Calculated properties

r²SCAN run on Rb₂MnSe₃ in Cmcm finished: conventional cell volume = 751.4 Å³, number of formula units Z = 4, volume per atom = 31.31 Å³
r²SCAN run on Ba₃Ag₂AuBi₃ in P6̄2m finished: unit-cell volume (Z = 2) = 600.1 Å³